DFT-HSE06 gives 3R-copper scandium oxide (temperature: 300) a HSE06 BTE lattice thermal conductivity κ_L in the best-conducting direction at 300 K of 47.25 W/m-K, a κ_L,avg (300 K, isotopically pure, BTE, HSE06) of 33.32 W/m-K, a 4ph share of the total scattering rate of heat-carrying phonons at 300 K (HSE06 phonon BTE) of 9.7 %, a phonon mean free path at 50% cumulative lattice thermal conductivity at 300 K (BTE, HSE06) of 120.1 nm, an a-axis lattice thermal conductivity at 300 K (BTE, HSE06) of 25.09 W/m-K and a κ_L along b at 300 K (BTE, HSE06) of 25.09 W/m-K.

r2SCAN+U predicts that Ba2SrCu3O6 (space group P4/mmm, #123) has an average Bader volume of Ba of 23.7 Å3, an average Bader volume of Sr of 15.3 Å3, an average Bader volume of Cu of 14.5 Å3 and an average Bader volume of O of 13.1 Å3.

Measurements on unstrained Ga2O3 (β, C2/m) find a highest zone-centre phonon of 766.7 cm⁻¹ (298 K, Ag(10), highest Raman-active mode). DFT-r2SCAN predicts that β-gallium(III) oxide (space group C2/m, #12) (+1.2% (100) biaxial strain) (remark: without LO-TO splitting) has a highest Γ-point phonon frequency of 749 cm-1.

r2SCAN+rVV10 predicts that a Ni3Sn4(001)/ScAlN2(110) [wurtzite (10-10)] junction (remark: this method failed a lab check: work of separation) has an ideal work of separation (W_sep) of 1.48 J m⁻².

r2SCAN+D3(BJ)-ATM predicts that Ca3Nb2O8 (space group C2/m, #12) has a mean atomic volume of 14 Å³ per atom.

HSE06+SOC predicts that electrons in the conduction band of C6H8BKN4 (space group Cmc21, #36) has a Seebeck coefficient at 900 K and a carrier concentration of 1e+18 cm⁻³ of -711 uV/K, a Seebeck coefficient at 900 K and a carrier concentration of 1e+19 cm⁻³ of -512 uV/K, a Seebeck coefficient at 900 K and a carrier concentration of 1e+20 cm⁻³ of -315 uV/K and a Seebeck coefficient at 900 K and a carrier concentration of 1e+21 cm⁻³ of -128 uV/K.

DFT-r2SCAN predicts that Y5AgSi2 (space group I4/mcm, #140) has a plasma energy of 1.92 eV, an rms electron group velocity at E_F of 2.42 ×10⁵ m/s, a ρ·λ of 35.3 ×10⁻¹⁶ Ω m², a lowest plasma frequency ω_p of 1.78 eV, a plasma frequency along the direction where it is highest of 1.98 eV and a ρλ product along the best axis of 34.7 ×10⁻¹⁶ Ω m².

strained cells' levels (r2SCAN, without spin-orbit coupling) predicts that CdZn3Sb8 (space group C2) (temperature: 900, bands: hse06, carriers: electrons, doping: 19) has a CBM deformation potential E_def of 1.6 eV.

r2SCAN with HSE06 band edges predicts that N on O's site in MgScGaO4 (space group Imma) (site 8i at 0.24 0.25 0.0, in the growth that favours it most) has a formation energy at the VBM for charge state +1 of 1.57 eV, a formation energy at the VBM for charge state 0 of 2.92 eV and a formation energy at the VBM for charge state -1 of 5.20 eV.

DFT-r2SCAN gives Cs2LiRh3F12 (space group R-3m, #166) a pressure coefficient of the band gap dE_g/dP of 53.0 meV/GPa, a calculated dE_g/d ln V of -2.53 eV, a calculated direct band gap deformation potential ∂E_g,dir/∂ln V of -2.59 eV and a bulk modulus under hydrostatic loading of 47.7 GPa.

DFT-r2SCAN predicts that ordered Hf0.5Zr0.5W2 (space group F-43m, #216) has a mean atomic volume of 18 Å³ per atom.

r2SCAN+rVV10 shifted to the HSE06 gap predicts that Ba2MgP2 (space group Cmc21, #36) has an index of refraction along a at a wavelength of 589 nm of 3.22, an index of refraction along b at a wavelength of 589 nm of 3.21 and a n_c(589 nm) of 3.46.

r2SCAN+U gives the (100) surface of MnHP2O7 (space group P21/c) (ending in Mn over half a plane of O, half a plane of O and PO, from the bulk band edges) a conduction band minimum below the vacuum level of 5.6 eV.

DFT-r2SCAN gives ScNb2B6 (space group P6/mmm, #191) a bulk modulus K of 258 GPa.

r2SCAN+U predicts that BaFeSi4O10 (space group P4/nmm, #129) has a valence band edge splitting ΔE_v between spin channels of 0.22 eV and an E_CBM(opposite spin) − E_CBM of 0.25 eV.

r2SCAN+rVV10 gives C6H4Br2ClN (space group P21/c, #14) a NN H–N separation of 1.01 Å, a NN C–H separation of 1.08 Å, a NN C–N separation of 1.37 Å, a NN C–C separation of 1.38 Å, a NN C–Cl separation of 1.74 Å and a NN C–Br separation of 1.90 Å.

DFT-r2SCAN gives Sn-119 Mossbauer data on ZrIrCuSn (space group F-43m, #216) a Sn isomer shift relative to CaSnO3 or SnO2 of 1.20 mm/s and a nuclear quadrupole splitting of Sn of 0.00 mm/s.

DFT-r2SCAN predicts that Ca3ZnGe5O14 (space group P321, #150) (remark: signs depend on the cell's orientation) has a nonlinear optical coefficient d11 of -1.55 pm/V.

DFT-r2SCAN predicts that Sc2ZrGa (space group P4/mmm, #123) has a plasma energy of 3.78 eV, an rms electron group velocity at E_F of 3.78 ×10⁵ m/s, a ρ·λ of 13.7 ×10⁻¹⁶ Ω m², a lowest plasma frequency ω_p of 2.67 eV, a plasma frequency along the direction where it is highest of 4.22 eV and a ρλ product along the best axis of 11.2 ×10⁻¹⁶ Ω m².

DFT-HSE06 gives a neutral O interstitial in Zr6Pb2O (space group P4/mnc) (36-atom cell, from the pure elements) (remark: doubtful: it includes the strain energy of another functional's geometry) a formation enthalpy of -2.8 eV.

LAK predicts that YInO2S (space group P4mm, #99) has a mean atomic volume of 18 Å³ per atom.

r2SCAN+rVV10 with HSE06 band edges gives the CaF2(111)/ThO2(111) heterointerface a valence band discontinuity ΔE_v (positive if higher in CaF2) of -2.58 eV and a conduction band discontinuity ΔE_c (positive if higher in CaF2) of 0.879 eV.

DFT (LDA) predicts that Ni2CuSn (space group I4/mmm, #139) (remark: doubtful: it includes the strain energy of another functional's geometry) has an enthalpy of formation of -0.2 eV atom⁻¹.

DFT-r2SCAN predicts that Mn3Ti3S8 (space group R-3m, #166) has a plasma energy of 1.32 eV, an rms electron group velocity at E_F of 2.03 ×10⁵ m/s, a ρ·λ of 61.6 ×10⁻¹⁶ Ω m², a lowest plasma frequency ω_p of 0.42 eV, a plasma frequency along the direction where it is highest of 1.58 eV and a ρλ product along the best axis of 42.8 ×10⁻¹⁶ Ω m².